Computed values

[r2SCAN] h-boron nitride, Be–vacancy complex (Be_B–V_B) (remark: Be_B–v_B can rearrange into a lower defect): (-2/-1) defect level above the top of the valence band = 2.67 eV
[DD-RSH-CAM] silver zinc gallium sulfide AgZn₃GaS₅ (space group P1), substitutional N on the S site, site 1a at 0.14 0.52 0.61 (remark: further charges may be stable): (0/+1) defect level above the top of the valence band = 0.21 eV, (0/+1) defect level below the bottom of the conduction band = 3.29 eV, (-1/0) defect level above the top of the valence band = 0.44 eV, (-1/0) defect level below the bottom of the conduction band = 3.06 eV
[r2SCAN+rVV10 with HSE06 band edges] Cd2ZnSe2S (space group Cmc21), interstitial H: (-1/+1) defect level above the top of the valence band = 1.62 eV, (-1/+1) defect level below the bottom of the conduction band = 0.41 eV
[r2SCAN with HSE06 band edges] CsRb2CdH5 (space group I4/mcm), H vacancy, site 4c at 0 0 0 (remark: further charges may be stable): (0/+1) defect level above the top of the valence band = 2.56 eV, (0/+1) defect level below the bottom of the conduction band = 1.22 eV
[HSE06] strontium yttrium silver sulfide Sr₂YAg₅S₆ (space group C2/m), substitutional Zr on the Y site (remark: further charges may be stable): (0/+1) defect level above the top of the valence band = 1.67 eV, (0/+1) defect level below the bottom of the conduction band = 0.63 eV
[r2SCAN with HSE06 band edges] SrNH (space group Pnma), Li on Sr's site (remark: further charges may be stable): (-1/+1) defect level above the top of the valence band = 0.36 eV, (-1/+1) defect level below the bottom of the conduction band = 2.81 eV
[HSE06] defect spinel Ti₃Zn₂O₈, substitutional Al on the Ti site (remark: further charges may be stable): (-1/+1) defect level above the top of the valence band = 1.02 eV, (-1/+1) defect level below the bottom of the conduction band = 3.39 eV
[r2SCAN with HSE06 band edges] aluminum nitride, substitutional Ag on the Al site: (-1/0) defect level above the top of the valence band = 1.98 eV, (-1/0) defect level below the bottom of the conduction band = 3.62 eV, (-2/-1) defect level above the top of the valence band = 2.77 eV, (-2/-1) defect level below the bottom of the conduction band = 2.83 eV
[PBE0] monoclinic ZrO2 (space group P21/c), Mg on Zr's site (remark: the host may rearrange around Mg_Zr(+2); the host may rearrange around Mg_Zr(+1)): (+1/+2) defect level above the top of the valence band = 0.61 eV
[r2SCAN] ordered Hf₀.₅Zr₀.₅O₂ (space group Pc), Al–Ta complex (Al_Zr–Ta_Hf), an ordered alloy (remark: the host may rearrange around Al_Zr–Ta_Hf(+2)): (+1/+2) defect level above the top of the valence band = -0.17 eV
[HSE06] Ga₄CdSb₄Se (space group R3m), antisite Sb on the Se sublattice: (-1/0) defect level above the top of the valence band = 0.03 eV, (-1/0) defect level below the bottom of the conduction band = 0.77 eV
[r2SCAN] a-Al₂HfO₅, substitutional B on the Al site, mean over sites (remark: the same calculation in HSE06 failed its lab check; a learned potential made the glass): (0/+1) defect level above the top of the valence band = 0.10 eV, (-1/0) defect level above the top of the valence band = 4.35 eV
[r2SCAN with HSE06 band edges] yttrium cobalt oxide YCo₃O₆ (space group C2/m), substitutional vanadium on the Co site, site 4h at 0 0.17 0.5: (+1/+2) defect level above the top of the valence band = 1.33 eV, (+1/+2) defect level below the bottom of the conduction band = 2.84 eV, (0/+1) defect level above the top of the valence band = 2.36 eV, (0/+1) defect level below the bottom of the conduction band = 1.81 eV, (-1/0) defect level above the top of the valence band = 3.06 eV, (-1/0) defect level below the bottom of the conduction band = 1.11 eV
[r2SCAN+rVV10 with HSE06 band edges] SrCaMgSbAs (space group Cmc21), O on As's site: (0/+1) defect level above the top of the valence band = 1.11 eV, (0/+1) defect level below the bottom of the conduction band = 0.45 eV, (-1/0) defect level above the top of the valence band = 1.32 eV, (-1/0) defect level below the bottom of the conduction band = 0.24 eV
[r2SCAN with HSE06 band edges] β-LiAsSe₂, As monovacancy: (-1/+1) defect level above the top of the valence band = 0.59 eV, (-1/+1) defect level below the bottom of the conduction band = 0.69 eV
[r2SCAN+rVV10 with HSE06 band edges] Zn2TeSe (space group P3m1), N on Se's site: (-1/0) defect level above the top of the valence band = 0.08 eV, (-1/0) defect level below the bottom of the conduction band = 1.42 eV
[r2SCAN with HSE06 band edges] Ba2TmNbO6 (space group Fm-3m), Ti on Nb's site (remark: 4f levels left out): (-1/0) defect level above the top of the valence band = 0.93 eV, (-1/0) defect level below the bottom of the conduction band = 3.57 eV
[r2SCAN+rVV10 with HSE06 band edges] kesterite SnZnAg₂Te₄, antisite Zn on the Ag sublattice, site 2a at 0 0 0: (0/+1) defect level above the top of the valence band = 0.87 eV, (0/+1) defect level below the bottom of the conduction band = 0.01 eV
[HSE06] zinc silicate-III (space group Pnma), antisite Zn on the Si sublattice: (-2/-1) defect level above the top of the valence band = 2.73 eV, (-2/-1) defect level below the bottom of the conduction band = 1.98 eV
[DD-RSH-CAM] indium gallium zinc oxide (space group R3m), Pt interstitial: (+2/+4) defect level above the top of the valence band = 1.88 eV, (+2/+4) defect level below the bottom of the conduction band = 2.59 eV
[r2SCAN with HSE06 band edges] Ba₃BO₃P (space group P6₃/mmc), substitutional K on the Ba site, site 4f at 1/3 2/3 0.6 (remark: further charges may be stable): (-1/0) defect level above the top of the valence band = 0.24 eV, (-1/0) defect level below the bottom of the conduction band = 2.03 eV
[HSE06] strontium trisulfide (space group P4̄2₁m), H interstitial (remark: further charges may be stable): (-1/+1) defect level above the top of the valence band = 1.15 eV, (-1/+1) defect level below the bottom of the conduction band = 1.44 eV
[r2SCAN with HSE06 band edges] Sr6SnO8 (space group Fm-3m), Sr on Sn's site: (-2/-1) defect level above the top of the valence band = 1.70 eV, (-2/-1) defect level below the bottom of the conduction band = 2.26 eV
[r2SCAN+rVV10 with HSE06 band edges] Li2Ba2SbAs (space group P-6m2), Sb vacancy (remark: further charges may be stable): (+1/+2) defect level above the top of the valence band = 0.38 eV, (+1/+2) defect level below the bottom of the conduction band = 0.96 eV, (0/+1) defect level above the top of the valence band = 1.33 eV, (0/+1) defect level below the bottom of the conduction band = 0.01 eV